silica (space group No. 119) by non-SCC DFTB (tight binding) → cell volume V 597.5 Å³, number of formula units Z 10
Sc2LuS3 (space group No. 164) by PET-OMat-S (machine-learned potential) → cell volume V 110.4 Å³, number of atoms in the cell 6